First-principles data

According to DFT (PBEsol), Ni3 Pd1 (Pmmm, #47) has a conventional cell volume of 46.09 Å³, a number of formula units Z of 1 and a volume per atom of 11.52 Å³.

At the r2SCAN meta-GGA level, Ir1 Ti5 W4 (P4/mmm, #123) shows a cell volume of 156.1 Å³ and a number of atoms in the cell of 10.

At the r2SCAN meta-GGA level, Ac1 Ba1 N1 O3 Si1 (P2_1/c, #14) shows a volume of the unit cell of 436.8 Å³, a number of formula units Z of 4 and a volume per atom of 15.60 Å³.

According to MACE-MPA-0 (machine-learned potential), Al2 C1 Ga1 (R-3m, #166) has a volume of the unit cell (hexagonal axes) of 178.0 Å³ and a number of atoms in the cell of 12.